Simulation summary

Compound, Symmetry, System, Method, Result
Pb2TeO6, P-31c, -, DFT-r2SCAN, m_e* (∥ ab) 0.43 m_e; electron effective mass along c 0.51 m_e
Os2LaSi2, "I4/mmm, No. 139", -, DFT-r2SCAN, ħω_ph at 50% of cumulative ρ(77 K) 13 meV
C7H10O5, "P1, No. 1", at 2 GPa, HSE06+BSE, binding energy E_bind of the lowest momentum-direct exciton 3.488 eV; lowest bright exciton energy 4.968 eV; n_BSE(589 nm) 1.716
Mg2SnS4, Pnma, interstitial H, r2SCAN with HSE06 band edges, number of unpaired electrons (q = +1) 0.00; number of unpaired electrons (q = 0) 1; number of unpaired electrons (q = -1) 0.00
NbThC2, "Pnma, No. 62", -, DFT-r2SCAN, "abs. cross section per particle volume (small sphere in water, 400–700 nm) 13 μm²/μm³; abs. cross section per particle volume (small sphere in water, 700–1350 nm) 6.6 μm²/μm³"
Nb2BaO5, "Cmmm, No. 65", -, DFT-r2SCAN, atomic volume 12.8 A^3/atom
V12CrSi3, Pmmm, -, r2SCAN with spin–orbit coupling, magnetic anisotropy constant K 0.011 MJ/m³; magneto-crystalline anisotropy energy E_MCA 0.014 meV per magnetic atom; spin magnetization 0.06 T
BaAlSn, P63/mmc, -, DFT-r2SCAN, Bader partial charge averaged over Ba sites 1.21 e; Bader partial charge averaged over Al sites 0.61 e; Bader partial charge averaged over Sn sites -1.82 e